Compound	Symmetry	System	Method	Remark	Result
monoclinic intermetallic Ag$_{6}$In$_{2}$Al	C2/c	-	r²SCAN	-	Al 3p PDOS per atom integrated over occupied states 2.5; Al 3p-band center vs. E$_{F}$ (occupied states) -3.71 eV
A-type La$_{2}$O$_{3}$	-	V$_{La}$–V$_{O}$ complex	HSE06	-	(-/2-) double acceptor level above the valence band 4.43 eV; (-/2-) double acceptor level below the conduction band 0.87 eV; (2-/3-) triple acceptor level above the valence band 4.95 eV; (2-/3-) triple acceptor level below the conduction band 0.36 eV
orthorhombic intermetallic Rb$_{4}$Al$_{5}$In	Imm2	-	PBEsol	doubtful: the cell and its end members may not have kept one structure	energy relative to the composition-weighted average of Rb$_{2}$In$_{3}$ and Rb$_{2}$Al$_{3}$ in their I4/mmm forms 11.58 meV/atom
MgFeGe4	I4/mcm	-	r²SCAN	-	bulk modulus B 62 GPa
tetragonal intermetallic Ta$_{2}$NbAl	P4/mmm	-	r²SCAN	-	minimum tantalum–aluminum bond distance d$_{min}$ 2.84 Å; minimum tantalum–niobium bond distance d$_{min}$ 2.84 Å
MnAu3Te4	P-43m	-	r2SCAN+rVV10	-	Mn 3d projected DOS at the Fermi level (states/eV per Mn atom) 0.19; Au 5d projected DOS at the Fermi level (states/eV per Au atom) 0.20; Te 5s projected DOS at the Fermi level (states/eV per Te atom) 0.010; Te 5p projected DOS at the Fermi level (states/eV per Te atom) 0.59
Y6Cu2ZnAg3	I4mm	-	r²SCAN	-	mass density 6.424 g/cm³; mean nearest-neighbour (NN) spacing 3.057 Å; average distance d$_{avg}$ from Zn to the 8 nearest atoms 3.102 Å; average distance d$_{avg}$ from Ag to the 8 nearest atoms 3.122 Å
tetragonal intermetallic YPt$_{2}$Au	I$\bar{4}$m2	-	r²SCAN	-	Y 4d PDOS per atom integrated over occupied states 2.2; Y 4d-band center vs. E$_{F}$ (occupied states) -3.27 eV; Pt 5d PDOS per atom integrated over occupied states 9.1; Pt 5d-band center vs. E$_{F}$ (occupied states) -2.70 eV; Au 5d PDOS per atom integrated over occupied states 9.6; Au 5d-band center vs. E$_{F}$ (occupied states) -4.60 eV
vertical CaFI/WTeS heterostructure of monolayers	-	-	r2SCAN+rVV10	-	areal binding energy 12.9 meV/Å^2; interlayer distance 3.56 Å; interface dipole barrier -0.106 eV
pyrite-type GeN2	Pa-3	N vacancy	HSE06	-	(-/3-) transition level above the valence band 2.91 eV; (-/3-) transition level below the conduction band 0.95 eV
orthorhombic potassium niobium oxide (KNbO$_{3}$)	Amm2	[001]–[100] shear strain: +1.5%	WC	doubtful	hole eff. mass (directional harmonic avg.) 1.621 m0
monoclinic rubidium lithium rhodium oxide (Rb$_{2}$Li$_{2}$RhO$_{4}$)	C2/m	-	r²SCAN	-	mean Bader effective charge Q$_{B}$ of Rb 0.82 e; mean Bader effective charge Q$_{B}$ of Li 0.87 e; mean Bader effective charge Q$_{B}$ of Rh 1.48 e; mean Bader effective charge Q$_{B}$ of O -1.22 e
Fm-3m BaF2(110) on F-43m GaN(110)	-	-	r2SCAN+rVV10	-	work of separation W$_{sep}$ 1.18 J m-2; minimum atom–atom distance between film and substrate 2.09 Å; potential step due to the interface dipole -3.30 eV
monoclinic calcium bismuth manganese oxide (Ca$_{2}$BiMnO$_{6}$)	C2/m	-	r2SCAN+U	-	m$_{e}$* (DOS) 1.0 m0; effective conduction band density of states (300 K) 2.7e+19 cm^-3; energy offset of the next same-spin conduction band 0.98 eV; hole eff. mass 2.5 m0; DOS effective mass m*$_{DOS}$ (holes) 3.5 m0; effective density of states in the valence band at 300 K 1.6e+20 cm^-3
tetragonal intermetallic VNi$_{6}$Al	P4/mmm	-	r²SCAN	-	Al quadrupolar coupling constant C$_{Q}$ (absolute value) 0.151 MHz; highest pure quadrupole resonance frequency of aluminum 0.045 MHz
rhombohedral thallium scandium indium iodide (Tl$_{2}$ScInI$_{6}$)	R3	-	r2SCAN+rVV10	-	energy above the convex hull 56 meV/atom; cohesive energy E$_{c}$ 2.94 eV per atom; mass density 5.26 g/cm³; spin-orbit-corrected formation energy per atom -0.869 eV per atom